First-principles data

[r²SCAN+rVV10] RbGdMnTe3 [Cmcm, #63]: unit-cell volume (Z = 4) = 832.8 Å³